DFT results

tetragonal In₂GaSe₄ (I4̄2m, no. 121) by r2SCAN+rVV10 -> mean In Bader volume 22.5 Å³, mean Ga Bader volume 14.7 Å³, mean Se Bader volume 35.0 Å³
Ba3AgPdO6 (R-3c) by DFT-r2SCAN -> E_form -1.86 eV per atom
monoclinic BiGeF₇ (P2₁, no. 4) by r2SCAN shifted to the HSE06 gap -> refractive index n (λ → ∞) 1.59, high-frequency relative permittivity 2.51, 589 nm refractive index 1.60, static electronic birefringence 0.017, Δn(589 nm) 0.018, Abbe coefficient 50
orthorhombic LiNiO₂ (Pmmn, no. 59) by r2SCAN+U -> total magnetic moment per atom 0.00 μB/atom